According to r²SCAN+rVV10, In4BiTe2 in I4_1/amd, No. 141 has a density of electronic states at ε_F of 0.43 per eV per atom.

According to DFT (r2SCAN), Ta11Al4 in P2/m has a distance between nearest tantalum atoms of 2.55 Å, a distance between the nearest tantalum and aluminum atoms of 2.67 Å and a distance between nearest aluminum atoms of 2.69 Å.

At the DFT (r2SCAN) level, Ag2ZnAl in P4/mmm shows a real part ε_1 of the complex permittivity for 633 nm light of -9.2 and an absorptive part ε_2 of the complex permittivity for 633 nm light of 26.

According to DFT (PBEsol), a neutral V_N center (site 1 of 2) in Sc2N in R-3m, No. 166 (N-rich environment, 24 atoms per supercell) has an E_form of 4.77 eV.

According to r²SCAN+rVV10, Ba14Cu2In4N7 in P2/m has an indium 5p occupation number per atom of 2.5, an In 5p-band center vs. E_F (occupied states) of -1.41 eV, a nitrogen 2p occupation number per atom of 4.7 and a N 2p-band center vs. E_F (occupied states) of -1.66 eV.

According to DFT (r2SCAN), Sc2HfNi4Ge4 in Immm, No. 71 has a N_3d(E_F) of Sc in states/(eV·Sc atom) of 0.56, a N_5d(E_F) of Hf in states/(eV·Hf atom) of 0.91, a N_3d(E_F) of Ni in states/(eV·Ni atom) of 0.78, a N_4s(E_F) of Ge in states/(eV·Ge atom) of 0.016 and a N_4p(E_F) of Ge in states/(eV·Ge atom) of 0.31.

At the DFT (r2SCAN) level, BaZnCr2O8 in R-3, No. 148 shows an abs(C_Q) for Zn of 1.07 MHz, a maximum zinc nuclear quadrupole resonance (NQR) frequency of 0.321 MHz, an electric field gradient V_zz at Cr of 2.68 ×10²¹ V/m², a η of the EFG at Cr of 0.00, an abs(C_Q) for Cr of 9.71 MHz and a maximum chromium nuclear quadrupole resonance (NQR) frequency of 4.85 MHz.

At the DFT-LDA level, an I_S center (site 1 of 6) in Na2In2SiS6 in Cc, No. 9 (1 out of 24) (remark: doubtful: it includes the strain energy of another functional's geometry) shows a substitution energy of 1.31 eV.